{"formula": "Na3CoCr3S8", "sg": "R-3m", "xc": "DFT (r2SCAN)", "hull distance [meV per atom]": 59, "cohesive energy [eV per atom]": 3.85, "total density of states (TDOS) at EF [per eV per atom]": 0.41, "bare linear specific-heat coefficient γb [mJ/(mol K²)]": 14.4, "mass density [g/cm^3]": 3.25}
{"formula": "hexagonal Nb2MnSi3", "sg": "P63/mmc, No. 194", "xc": "DFT (r2SCAN)", "hull distance [meV per atom]": 58, "cohesive energy [eV per atom]": 5.53, "total density of states (TDOS) at EF [per eV per atom]": 0.34, "bare linear specific-heat coefficient γb [mJ/(mol K²)]": 4.74, "mass density [g/cm^3]": 6.72}